Simulation summary

Calculations on Ag2GeTe2Se (Cmc2_1) with r2SCAN+rVV10 yield a vibrational free energy (50 K) of 19 meV/atom, a vibrational free energy (100 K) of 10 meV/atom, a vibrational free energy (200 K) of -22 meV/atom, a vibrational free energy (298 K) of -64 meV/atom, a vibrational free energy (600 K) of -240 meV/atom and a vibrational free energy (1000 K) of -533 meV/atom. Calculations on Sc8N5 (R-3m) with DFT-r2SCAN yield a vibrational free energy (50 K) of 62 meV/atom, a vibrational free energy (100 K) of 61 meV/atom, a vibrational free energy (200 K) of 54 meV/atom, a vibrational free energy (298 K) of 39 meV/atom, a vibrational free energy (600 K) of -43 meV/atom and a vibrational free energy (1000 K) of -209 meV/atom. With r2SCAN+U, we obtain for VGa2O4 (Imma) a vibrational free energy (50 K) of 70 meV/atom, a vibrational free energy (100 K) of 69 meV/atom, a vibrational free energy (200 K) of 63 meV/atom, a vibrational free energy (298 K) of 49 meV/atom, a vibrational free energy (600 K) of -28 meV/atom and a vibrational free energy (1000 K) of -186 meV/atom. With DFT-r2SCAN, we obtain for KAgP2O6 (P21/c) a vibrational free energy (50 K) of 83 meV/atom, a vibrational free energy (100 K) of 80 meV/atom, a vibrational free energy (200 K) of 68 meV/atom, a vibrational free energy (298 K) of 48 meV/atom, a vibrational free energy (600 K) of -45 meV/atom and a vibrational free energy (1000 K) of -220 meV/atom. With DFT-r2SCAN, we obtain for MoGdO4Br (P-1) a vibrational free energy (50 K) of 58 meV/atom, a vibrational free energy (100 K) of 55 meV/atom, a vibrational free energy (200 K) of 40 meV/atom, a vibrational free energy (298 K) of 16 meV/atom, a vibrational free energy (600 K) of -95 meV/atom and a vibrational free energy (1000 K) of -298 meV/atom. With DFT-r2SCAN, we obtain for CsLiSeO4 (P31c) a vibrational free energy (50 K) of 65 meV/atom, a vibrational free energy (100 K) of 61 meV/atom, a vibrational free energy (200 K) of 46 meV/atom, a vibrational free energy (298 K) of 23 meV/atom, a vibrational free energy (600 K) of -84 meV/atom and a vibrational free energy (1000 K) of -280 meV/atom. Calculations on C10H14MnN8O2 (P-1) with r2SCAN+rVV10 yield a vibrational free energy (50 K) of 199 meV/atom, a vibrational free energy (100 K) of 197 meV/atom, a vibrational free energy (200 K) of 190 meV/atom, a vibrational free energy (298 K) of 178 meV/atom, a vibrational free energy (600 K) of 119 meV/atom and a vibrational free energy (1000 K) of 4 meV/atom. Calculations on Ba3LiSbO6 (R-3c) with DFT-r2SCAN yield a vibrational free energy (50 K) of 49 meV/atom, a vibrational free energy (100 K) of 46 meV/atom, a vibrational free energy (200 K) of 32 meV/atom, a vibrational free energy (298 K) of 9 meV/atom, a vibrational free energy (600 K) of -102 meV/atom and a vibrational free energy (1000 K) of -306 meV/atom. With DFT-r2SCAN, we obtain for Y2CuGe4O12 (P-1) a vibrational free energy (50 K) of 72 meV/atom, a vibrational free energy (100 K) of 70 meV/atom, a vibrational free energy (200 K) of 61 meV/atom, a vibrational free energy (298 K) of 45 meV/atom, a vibrational free energy (600 K) of -41 meV/atom and a vibrational free energy (1000 K) of -208 meV/atom. With r2SCAN+rVV10, we obtain for GaCrSe3 (Cmc21) a vibrational free energy (50 K) of 32 meV/atom, a vibrational free energy (100 K) of 28 meV/atom, a vibrational free energy (200 K) of 10 meV/atom, a vibrational free energy (298 K) of -20 meV/atom, a vibrational free energy (600 K) of -152 meV/atom and a vibrational free energy (1000 K) of -387 meV/atom. With r2SCAN+U, we obtain for corkite (PbFe3PO14SH6) a vibrational free energy (50 K) of 134 meV/atom, a vibrational free energy (100 K) of 132 meV/atom, a vibrational free energy (200 K) of 125 meV/atom, a vibrational free energy (298 K) of 112 meV/atom, a vibrational free energy (600 K) of 43 meV/atom and a vibrational free energy (1000 K) of -95 meV/atom. With r2SCAN+U, we obtain for Rb2NaMnO4 (P21/m) a vibrational free energy (50 K) of 52 meV/atom, a vibrational free energy (100 K) of 48 meV/atom, a vibrational free energy (200 K) of 31 meV/atom, a vibrational free energy (298 K) of 5 meV/atom, a vibrational free energy (600 K) of -113 meV/atom and a vibrational free energy (1000 K) of -325 meV/atom.